DFT results

* Sr2TlInBr5Cl [No. 1]: vdW-DF-cx mixing enthalpy with respect to R3 Sr2TlInBr6 and R3 Sr2TlInCl6 0.367 meV/atom